Computed values

SrSbF [P21/m] | vdW-DF-cx | total magnetic moment 0.00 μB/formula unit
Nd2Rh3Ge5 (neodymium rhodium germanide) [Ibam] | DFT (PBE) (remark: 4f moments left out) | total magnetic moment 0.00 μB/formula unit
MnCoB2 (manganese cobalt boride) [Amm2] | DFT (r2SCAN) | total magnetic moment 3.5 μB/formula unit
Na2SnF6 [P42/mnm] | DFT (r2SCAN) | total magnetic moment 0.00 μB/formula unit
CsCa3O (cesium calcium oxide) [P4mm] | DFT (r2SCAN) | total magnetic moment 0.00 μB/formula unit
Ba5NiBi3 [P63/mcm] | DFT (r2SCAN) (remark: the magnetic order is undecided) | total magnetic moment 0.96 μB/formula unit
SnO (tin oxide) [P-43n] | r2SCAN+rVV10 | total magnetic moment 0.00 μB/formula unit
Sr4GeTe2 [I-42d] | r2SCAN+rVV10 | total magnetic moment 0.00 μB/formula unit
C12H14MnN4O14 [P-1] | r2SCAN+rVV10 | total magnetic moment 5.00 μB/formula unit
Fe2PtNiB2 [Fmm2] | r2SCAN+rVV10 (remark: another spin order may be lower) | total magnetic moment 5.29 μB/formula unit
Co2LaSiAs [I4mm] | DFT (LDA) (remark: another spin order may be lower) | total magnetic moment 1.28 μB/formula unit
Na2FeSe2 (sodium iron selenide) [Ibam] | DFT (r2SCAN) | total magnetic moment 0.00 μB/formula unit
BiSiBO5 [P31] | DFT (r2SCAN) | total magnetic moment 0.00 μB/formula unit
GaThO [R-3m] | DFT (PBEsol) (remark: the magnetic order is undecided) | total magnetic moment 0.23 μB/formula unit
BaV4O8 (barium vanadium oxide) [C2/m] | r2SCAN+U (remark: the magnetic order is undecided) | total magnetic moment 6.00 μB/formula unit
ScIn3Te6 (scandium indium telluride) [R3] | r2SCAN+rVV10 | total magnetic moment 0.00 μB/formula unit